{"formula": "Na3InO3", "sg": "P-1", "xc": "DFT-r2SCAN", "modulus of rigidity [GPa]": 21, "E [GPa]": 54}
{"formula": "monoclinic Zn2SiF8", "sg": "C2/m", "xc": "DFT-r2SCAN", "modulus of rigidity [GPa]": 31.0, "E [GPa]": 83.0, "ν": 0.34, "theoretical density [g cm⁻³]": 4.35, "hydrostatic bulk modulus [GPa]": 84.1, "A_U": 2.6}
{"formula": "tetragonal LaRh2GaGe", "sg": "I4mm", "xc": "DFT-r2SCAN", "modulus of rigidity [GPa]": 63.0, "E [GPa]": 161, "ν": 0.27, "theoretical density [g cm⁻³]": 8.61, "hydrostatic bulk modulus [GPa]": 118, "A_U": 0.23}
{"formula": "cubic cesium silver bismuth bromide", "sg": "Fm-3m", "xc": "r2SCAN+rVV10", "modulus of rigidity [GPa]": 11, "E [GPa]": 29, "experiment": "Young's modulus = 22.6 GPa"}
{"formula": "tetragonal Zn9Be2Mn2As2Te10", "sg": "P-4m2", "xc": "r2SCAN+rVV10", "modulus of rigidity [GPa]": 29, "E [GPa]": 73}
{"formula": "rhombohedral Cd4ZnS5", "sg": "R3m", "xc": "r2SCAN+rVV10", "modulus of rigidity [GPa]": 18, "E [GPa]": 49}
{"formula": "orthorhombic ScCoGe", "sg": "Pnma", "xc": "DFT-PBEsol", "modulus of rigidity [GPa]": 73, "E [GPa]": 188}
{"formula": "hexagonal TbPtP", "sg": "P-6m2", "xc": "DFT-r2SCAN", "modulus of rigidity [GPa]": 53.4, "E [GPa]": 142, "ν": 0.33, "theoretical density [g cm⁻³]": 11.2, "hydrostatic bulk modulus [GPa]": 132, "A_U": 0.29}
{"formula": "CuAl3P2Se2", "sg": "P-4m2", "xc": "r2SCAN+rVV10", "modulus of rigidity [GPa]": 39, "E [GPa]": 101}
{"formula": "Y4Mg3Ni2", "sg": "P2/m", "xc": "DFT-r2SCAN", "modulus of rigidity [GPa]": 24.6, "E [GPa]": 63.3, "ν": 0.29, "theoretical density [g cm⁻³]": 4.19, "hydrostatic bulk modulus [GPa]": 49.3, "A_U": 0.56}
{"formula": "rhombohedral K2Sn(BO3)2", "sg": "R-3m", "xc": "DFT-r2SCAN", "modulus of rigidity [GPa]": 36.4, "E [GPa]": 95.6, "ν": 0.31, "theoretical density [g cm⁻³]": 3.80, "hydrostatic bulk modulus [GPa]": 66.8, "A_U": 7.9}
{"formula": "rhombohedral Ti8Ga2Sb3N4", "sg": "R3", "xc": "DFT-PBEsol", "modulus of rigidity [GPa]": 32, "E [GPa]": 82}
{"formula": "Zr3RhPd2Al3", "sg": "P-62m", "xc": "DFT-r2SCAN", "modulus of rigidity [GPa]": 46.4, "E [GPa]": 126, "ν": 0.36, "theoretical density [g cm⁻³]": 7.04, "hydrostatic bulk modulus [GPa]": 150, "A_U": 2.4}
{"formula": "SrPd4Si2", "sg": "P42/mnm", "xc": "DFT-r2SCAN", "modulus of rigidity [GPa]": 49.7, "E [GPa]": 132, "ν": 0.33, "theoretical density [g cm⁻³]": 7.96, "hydrostatic bulk modulus [GPa]": 131, "A_U": 0.58}
{"formula": "monoclinic Ba2MgGa2P4", "sg": "C2/m", "xc": "DFT-r2SCAN", "modulus of rigidity [GPa]": 30.4, "E [GPa]": 76.5, "ν": 0.26, "theoretical density [g cm⁻³]": 4.36, "hydrostatic bulk modulus [GPa]": 52.1, "A_U": 0.62}
{"formula": "monoclinic GeSi2Se6", "sg": "C2/c", "xc": "r2SCAN+rVV10", "modulus of rigidity [GPa]": 17.6, "E [GPa]": 43.4, "ν": 0.23, "theoretical density [g cm⁻³]": 4.28, "hydrostatic bulk modulus [GPa]": 26.5, "A_U": 1.9}
{"formula": "rhombohedral Al3CrO6", "sg": "R32", "xc": "r2SCAN+U", "modulus of rigidity [GPa]": 151, "E [GPa]": 378}
{"formula": "hexagonal Sc5Sn3Si", "sg": "P63/mcm", "xc": "DFT-r2SCAN", "modulus of rigidity [GPa]": 55.0, "E [GPa]": 133, "ν": 0.21, "theoretical density [g cm⁻³]": 5.13, "hydrostatic bulk modulus [GPa]": 76.2, "A_U": 0.03}
{"formula": "trigonal barium iron niobate", "sg": "P-3m1", "xc": "r2SCAN+U", "modulus of rigidity [GPa]": 74.0, "E [GPa]": 189, "ν": 0.28, "theoretical density [g cm⁻³]": 6.23, "hydrostatic bulk modulus [GPa]": 143, "A_U": 0.17}
{"formula": "rhombohedral Mn3C2", "sg": "R-3c", "xc": "DFT-r2SCAN", "modulus of rigidity [GPa]": 109, "E [GPa]": 283}
{"formula": "Ba3Pd2Bi7", "sg": "Cmmm", "xc": "r2SCAN+rVV10", "modulus of rigidity [GPa]": 15.0, "E [GPa]": 40.9, "ν": 0.36, "theoretical density [g cm⁻³]": 9.15, "hydrostatic bulk modulus [GPa]": 49.7, "A_U": 0.20}
{"formula": "Cu5SeS3", "sg": "R3m", "xc": "DFT-r2SCAN", "modulus of rigidity [GPa]": 27, "E [GPa]": 73}
{"formula": "CH4NaO7P2Sm", "sg": "P21/c", "xc": "r2SCAN+rVV10", "modulus of rigidity [GPa]": 38.5, "E [GPa]": 96.1, "ν": 0.25, "theoretical density [g cm⁻³]": 3.65, "hydrostatic bulk modulus [GPa]": 61.0, "A_U": 0.39}
{"formula": "trigonal CaY6Si2S14", "sg": "P3", "xc": "DFT-r2SCAN", "modulus of rigidity [GPa]": 38, "E [GPa]": 97}